Compound & Symmetry & Method & Linear thermal expansivity α averaged from 300 K to 1000 K using the r2SCAN meta-GGA [10⁻⁶/K] & (∂P/∂T)_V at 300 K (r2SCAN) [MPa/K] & Mode-averaged Grüneisen parameter at 300 K calculated with the r²SCAN functional & r2SCAN-calculated average linear thermal expansivity at T = 300 K [10⁻⁶/K] & observed \\
\hline
rhombohedral bismuth & R$\bar{3}$m & r²SCAN+rVV10, quasi-harmonic to first order & 12.4 & 1.14 & 0.98 & 12.4 & Grüneisen parameter = 1.1, linear thermal expansion coefficient = 12.7 10⁻⁶/K (polycrystal, 293 to 544 K, cast) \\